First-principles data

arsenic(V) fluoride (space group #87) / r2SCAN + spin-orbit coupling / valence spin splitting 0.00 meV / valence spin splitting coefficient α 0.00 eV Å / conduction spin splitting 0.00 meV / conduction spin splitting coefficient α 0.00 eV Å
C14H20O6 (space group #2) / r2SCAN + spin-orbit coupling / valence spin splitting 0.00 meV / valence spin splitting coefficient α 0.00 eV Å / conduction spin splitting 0.00 meV / conduction spin splitting coefficient α 0.00 eV Å
AlInCaF6 (space group #149) / r2SCAN + spin-orbit coupling / valence spin splitting 2 meV / conduction spin splitting 0.00 meV / conduction spin splitting coefficient α 0.08 eV Å
cascandite (CaScSi3O9H) / r2SCAN + spin-orbit coupling / valence spin splitting 0.00 meV / valence spin splitting coefficient α 0.00 eV Å / conduction spin splitting 0.00 meV / conduction spin splitting coefficient α 0.00 eV Å
Cd2SrRb2Te4 (space group #12) / r2SCAN + spin-orbit coupling / valence spin splitting 0.00 meV / valence spin splitting coefficient α 0.00 eV Å / conduction spin splitting 0.00 meV / conduction spin splitting coefficient α 0.00 eV Å
HgLaRbS3 (space group #63) / r2SCAN + spin-orbit coupling / valence spin splitting 0.00 meV / valence spin splitting coefficient α 0.00 eV Å / conduction spin splitting 0.00 meV / conduction spin splitting coefficient α 0.00 eV Å
Ga2MgBr8 (space group #12) / r2SCAN + spin-orbit coupling / valence spin splitting 0.00 meV / valence spin splitting coefficient α 0.00 eV Å / conduction spin splitting 0.00 meV / conduction spin splitting coefficient α 0.00 eV Å
NaLi2AsI6 (space group R3) / r2SCAN + spin-orbit coupling / valence spin splitting 130 meV / conduction spin splitting 56 meV
CaSrNI (space group #160) / r2SCAN + spin-orbit coupling / valence spin splitting 23 meV / conduction spin splitting 0.00 meV
ZrAgRbSe3 (space group #11) / r2SCAN + spin-orbit coupling / valence spin splitting 0.00 meV / valence spin splitting coefficient α 0.00 eV Å / conduction spin splitting 0.00 meV / conduction spin splitting coefficient α 0.00 eV Å
FrAl2F7 (space group P2/m) / r2SCAN + spin-orbit coupling / valence spin splitting 0.00 meV / valence spin splitting coefficient α 0.00 eV Å / conduction spin splitting 0.00 meV / conduction spin splitting coefficient α 0.00 eV Å
NaAgMgF4 (space group Imma) / r2SCAN + spin-orbit coupling / valence spin splitting 0.00 meV / valence spin splitting coefficient α 0.00 eV Å / conduction spin splitting 0.00 meV / conduction spin splitting coefficient α 0.00 eV Å
SrCsAsS4 (space group #11) / r2SCAN + spin-orbit coupling / valence spin splitting 0.00 meV / valence spin splitting coefficient α 0.00 eV Å / conduction spin splitting 0.00 meV / conduction spin splitting coefficient α 0.00 eV Å
ReZn2LiN4 (space group #31) / r2SCAN + spin-orbit coupling / valence spin splitting 0.00 meV / conduction spin splitting 7 meV / conduction spin splitting coefficient α 0.13 eV Å
C15H9BrN2O3S (space group #2) / r2SCAN + spin-orbit coupling / valence spin splitting 0.00 meV / valence spin splitting coefficient α 0.00 eV Å / conduction spin splitting 0.00 meV / conduction spin splitting coefficient α 0.00 eV Å
BiAlS3 (space group P21/c) / r2SCAN + spin-orbit coupling / valence spin splitting 0.00 meV / valence spin splitting coefficient α 0.00 eV Å / conduction spin splitting 0.00 meV / conduction spin splitting coefficient α 0.00 eV Å